First-principles data

When Cu3Au3Ga (P63/m, no. 176) is calculated with r²SCAN, the NN Cu–Cu separation is 2.56 Å and the shortest Au–Ga distance is 2.58 Å.
When C2H10N2Nd2O16S4 (P-1) is calculated with r2SCAN+rVV10, the shortest N–H distance is 1.03 Å, the shortest H–C distance is 1.09 Å, the shortest S–O distance is 1.45 Å and the shortest Nd–O distance is 2.39 Å.
When C8H2CrN2O5 (C2/c) is calculated with r2SCAN+rVV10, the shortest C–H distance is 1.09 Å, the shortest C–O distance is 1.14 Å, the shortest C–N distance is 1.17 Å and the shortest Cr–C distance is 1.87 Å.
When Ca3Au2Pb3 (P-62m, no. 189) is calculated with r²SCAN, the shortest Au–Pb distance is 3.09 Å and the shortest Ca–Au distance is 3.11 Å.
When CaIn2As2 (P63/mmc, no. 194) is calculated with r2SCAN+rVV10, the shortest In–As distance is 2.69 Å and the shortest Ca–As distance is 3.01 Å.
When V2Pd (P4/nmm) is calculated with r²SCAN, the NN V–V separation is 2.56 Å and the shortest V–Pd distance is 2.59 Å.
When La3NbO7 (Pnma, no. 62) is calculated with r²SCAN, the shortest Nb–O distance is 1.93 Å and the shortest La–O distance is 2.36 Å.
When Gd3VO7 (C2221) is calculated with r²SCAN, the shortest V–O distance is 1.76 Å and the shortest Gd–O distance is 2.23 Å.
We ran r²SCAN on MgZn2-type ErRe2 and found that its NN Re–Re separation is 2.62 Å and its shortest Er–Re distance is 3.12 Å.
When NaLi3Nb4O12 (Im-3, no. 204) is calculated with r²SCAN, the shortest Nb–O distance is 1.98 Å, the shortest Li–O distance is 2.08 Å and the shortest Na–O distance is 2.68 Å.
When CsPtO3 (P63/mmc, no. 194) is calculated with r²SCAN, the shortest Pt–O distance is 1.99 Å and the shortest Cs–O distance is 3.19 Å.
We ran r²SCAN on LaNiP (P63/mmc) and found that its shortest Ni–P distance is 2.31 Å and its shortest La–Ni distance is 3.10 Å.